Calculated properties

Formula  Symmetry  Theory  Result
La5In2Si  No. 55  DFT-r2SCAN  E_above_hull 31 meV/atom; cohesive energy E_c 4.20 eV per atom; electronic DOS g(E_F) 0.79 per eV per atom; unrenormalized Sommerfeld coefficient γ_0 14.80 mJ/(mol K²); density 6.27 g/cm³
LaAu  No. 63  DFT-r2SCAN  C_V at 50 K 33.0 J/(mol K); C_V at 100 K 44.6 J/(mol K); C_V at 200 K 48.4 J/(mol K); C_V at 298 K 49.2 J/(mol K); C_V at 600 K 49.8 J/(mol K); C_V at 1000 K 49.8 J/(mol K)
MnVO(PO4)  P-1  r²SCAN+U  phonon contribution to the entropy (T = 50 K) 5.6 J/(mol K); phonon contribution to the entropy (T = 100 K) 26.4 J/(mol K); phonon contribution to the entropy (T = 200 K) 80.0 J/(mol K); phonon contribution to the entropy (T = 298 K) 128.0 J/(mol K); phonon contribution to the entropy (T = 600 K) 238.4 J/(mol K); phonon contribution to the entropy (T = 1000 K) 332.8 J/(mol K)
V4Co5  I4/mmm  DFT-r2SCAN  E_above_hull 117 meV/atom; cohesive energy E_c 4.72 eV per atom; electronic DOS g(E_F) 0.74 per eV per atom; unrenormalized Sommerfeld coefficient γ_0 15.75 mJ/(mol K²); density 7.92 g/cm³
Mg4Au5Sb  No. 123  DFT-r2SCAN  E_above_hull 88 meV/atom; cohesive energy E_c 3.09 eV per atom; electronic DOS g(E_F) 0.27 per eV per atom; unrenormalized Sommerfeld coefficient γ_0 6.3 mJ/(mol K²); density 10.81 g/cm³; formation energy with SOC -0.445 eV per atom
Ni4AgCu  No. 38  PBEsol+DMFT  γ 105.78 mJ/(mol K²)
Ti2MoGa  No. 225  PBEsol+DMFT  γ 7.276 mJ/(mol K²)
T2-MgAl2C2  P-3m1  PET-OMAD-S (machine-learned potential)  third-law entropy at 298.15 K 72.15 J/(mol K)